At the r²SCAN+rVV10 level, La6Si2SbTe3 [C2/m] shows a colour CIELAB (L*) of 64, a colour CIELAB (a*) of -2, a colour CIELAB (b*) of -2 and a colour CIELAB (C*) of 3. At the r2SCAN level, Ba4HfNb9O18 [P4/mmm] shows a colour CIELAB (L*) of 66, a colour CIELAB (a*) of -3, a colour CIELAB (b*) of 16 and a colour CIELAB (C*) of 16. According to r2SCAN, Ag2Ga5 [R-3m] has a colour CIELAB (L*) of 94, a colour CIELAB (a*) of -1, a colour CIELAB (b*) of 1 and a colour CIELAB (C*) of 1. At the r2SCAN level, CaY2Ag3In3 [Amm2] shows a colour CIELAB (L*) of 78, a colour CIELAB (a*) of 5, a colour CIELAB (b*) of 4 and a colour CIELAB (C*) of 6.